Simulation summary

MnRu<sub>2</sub>Sc<sub>3</sub> [P4/mmm]
functional: PBEsol
unit cell volume: 97.94 Å³
number of atoms in the cell: 6

rocksalt InN [Fm-3m]
functional: LAK
unit cell volume: 104.3 Å³
number of atoms in the cell: 8

GeP<sub>4</sub>VZn<sub>2</sub> [I-4]
functional: r2SCAN
unit cell volume (16 atoms): 319.3 Å³

Mg2MnGa3 [Cmcm]
functional: r2SCAN
unit cell volume (Z = 4): 406.8 Å³
volume per atom: 16.95 Å³

La<sub>3</sub>NSn [Pm-3m]
functional: r2SCAN
unit cell volume: 133.5 Å³
number of formula units Z: 1
volume per atom: 26.70 Å³

AlPdSr<sub>2</sub> [R3m]
functional: PBEsol
unit cell volume (hexagonal axes): 397.2 Å³
number of atoms in the cell: 12

AlC<sub>2</sub>Ti<sub>3</sub> MAX phase
functional: r2SCAN
unit cell volume: 152.3 Å³
number of formula units Z: 2

Br<sub>6</sub>Ge<sub>2</sub>Sn [P-3m1]
functional: r2SCAN+rVV10
unit cell volume (9 atoms): 275.9 Å³

Sn3Ge5 [Cm]
functional: PBE
unit cell volume (16 atoms): 456.3 Å³

SnGe3 [P-6m2]
functional: RPBE
unit cell volume (8 atoms): 223.3 Å³

Ba<sub>4</sub>Se<sub>3</sub>Te [Pm-3m]
functional: PBE
unit cell volume: 310.6 Å³
number of formula units Z: 1

C<sub>4</sub>Mo<sub>2</sub>Re<sub>2</sub>Sc [P-3m1]
functional: r2SCAN
unit cell volume (9 atoms): 99.00 Å³
volume per atom: 11.00 Å³

AuPtCd2Pb2 [F222]
functional: AM05
unit cell volume (24 atoms): 535.0 Å³
volume per atom: 22.29 Å³

CsLi2P [Pmmn]
functional: r2SCAN+rVV10
unit cell volume (8 atoms): 197.1 Å³

Cd<sub>2</sub>MgTe<sub>3</sub> [Imm2]
functional: r2SCAN+rVV10
unit cell volume: 410.0 Å³
number of formula units Z: 2

EuPdBi [P63mc]
functional: r2SCAN
unit cell volume: 153.4 Å³
number of formula units Z: 2